Simulation summary

r²SCAN run on Y₆Al₃S₁₄ [P3, trigonal] finished: energy above hull = 46 meV/atom, cohesive energy = 5.29 eV/atom, states at Fermi level = 0.29 per eV per atom, unenhanced Sommerfeld coefficient = 15.6 mJ/(mol K²), density = 3.62 g/cm³